Calculated properties

We ran r²SCAN on Ru2VSi [Fm-3m, No. 225] and found that its unit cell volume (Z = 4) is 205.0 Å³.